Simulation summary

HSE06 with spin–orbit coupling gives AgTeSe₃ [C2/m, No. 12] a σ3/τ (undoped, 300 K) of 0.032 ×10¹⁸ per Ω m s, a σ3/τ (undoped, 600 K) of 0.41 ×10¹⁸ per Ω m s and a σ3/τ (undoped, 900 K) of 1.1 ×10¹⁸ per Ω m s.
HSE06 with spin–orbit coupling gives tantalum monoboride (TaB) [Cmcm, No. 63] an undoped electrical conductivity over relaxation time along the c axis at 300 K of 450 ×10¹⁸ per Ω m s, an undoped electrical conductivity over relaxation time along the c axis at 600 K of 450 ×10¹⁸ per Ω m s and an undoped electrical conductivity over relaxation time along the c axis at 900 K of 450 ×10¹⁸ per Ω m s.
r2SCAN with spin–orbit coupling predicts that Bi₃ScSe₆ [P2₁/m, No. 11] (remark: The undoped crystal's own electrons and holes change the coefficient by 10 μV/K or more up to 10¹⁹ per cm³ at 600 K and up to 10²⁰ at 900 K, and the second set's often at heavier doping and lower temperature too. Those values, of which some even have their sign reversed, hang on the gap, and on giving electrons and holes the same relaxation time. r2SCAN usually makes a gap too narrow. HSE06 gives these bands a gap of 0.56 eV) has a 300 K conductivity-to-relaxation-time ratio (undoped) of 0.0014 ×10¹⁸ per Ω m s, a 600 K conductivity-to-relaxation-time ratio (undoped) of 0.13 ×10¹⁸ per Ω m s and a 900 K conductivity-to-relaxation-time ratio (undoped) of 0.68 ×10¹⁸ per Ω m s.
HSE06 with spin–orbit coupling predicts that MoAl3 [C2/m] has a 300 K conductivity-to-relaxation-time ratio (undoped) of 0.29 ×10¹⁸ per Ω m s, a 600 K conductivity-to-relaxation-time ratio (undoped) of 1.9 ×10¹⁸ per Ω m s and a 900 K conductivity-to-relaxation-time ratio (undoped) of 4.3 ×10¹⁸ per Ω m s.
HSE06 with spin–orbit coupling gives lanthanum pentaphosphide (LaP₅) [P2₁/m, No. 11] a σ3/τ (undoped, 300 K) of 9.8e-06 ×10¹⁸ per Ω m s, a σ3/τ (undoped, 600 K) of 0.0094 ×10¹⁸ per Ω m s and a σ3/τ (undoped, 900 K) of 0.11 ×10¹⁸ per Ω m s.
r2SCAN with spin–orbit coupling predicts that MgSc₂HfN₄ [P2/m, No. 10] (remark: The undoped crystal's own electrons and holes change the coefficient by 10 μV/K or more up to 10¹⁸ per cm³ at 300 K, up to 10²⁰ at 600 K and up to 10²⁰ at 900 K, and the second set's often at heavier doping and lower temperature too. Those values, of which some even have their sign reversed, hang on the gap, and on giving electrons and holes the same relaxation time. r2SCAN usually makes a gap too narrow. HSE06 gives these bands a gap of 0.72 eV) has a σ3/τ (undoped, 300 K) of 0.043 ×10¹⁸ per Ω m s, a σ3/τ (undoped, 600 K) of 0.49 ×10¹⁸ per Ω m s and a σ3/τ (undoped, 900 K) of 1.4 ×10¹⁸ per Ω m s.
r2SCAN with spin–orbit coupling gives barium ditelluride (BaTe₂) [I4/mcm, No. 140] (remark: The undoped crystal's own electrons and holes change the coefficient by 10 μV/K or more up to 10¹⁸ per cm³ at 600 K and up to 10¹⁹ at 900 K, and the second set's often at heavier doping and lower temperature too. Those values hang on the gap, and on giving electrons and holes the same relaxation time. r2SCAN usually makes a gap too narrow. HSE06 gives these bands a gap of 1.06 eV) an intrinsic a-axis conductivity normalised by the relaxation time τ at 600 K of 0.014 ×10¹⁸ per Ω m s, an intrinsic a-axis conductivity normalised by the relaxation time τ at 900 K of 0.26 ×10¹⁸ per Ω m s, an undoped electrical conductivity over relaxation time along the c axis at 600 K of 0.0023 ×10¹⁸ per Ω m s and an undoped electrical conductivity over relaxation time along the c axis at 900 K of 0.037 ×10¹⁸ per Ω m s.
r2SCAN with spin–orbit coupling predicts that Sr₂PdZrO₆ [P2₁/c, No. 14] (remark: The undoped crystal's own electrons and holes change the coefficient by 10 μV/K or more up to 10¹⁸ per cm³ at 900 K, and the second set's often at heavier doping and lower temperature too. Those values hang on the gap, and on giving electrons and holes the same relaxation time. r2SCAN usually makes a gap too narrow. HSE06 gives these bands a gap of 2.92 eV) has an undoped electrical conductivity over relaxation time along the best-conducting direction at 900 K of 0.0024 ×10¹⁸ per Ω m s, an intrinsic conductivity per relaxation time σ/τ at 900 K along the second most conductive axis of 0.0021 ×10¹⁸ per Ω m s and a σ3/τ (undoped, 900 K) of 0.0021 ×10¹⁸ per Ω m s.